Computed values

Crystal, Symmetry, Functional, WGP extinction ratio at 193 nm [dB], Wire-grid polarizer transmittance at 193 nm [%]
Y3NiGe2, Pnma, "Meep, on r2SCAN+rVV10", 20.2, 30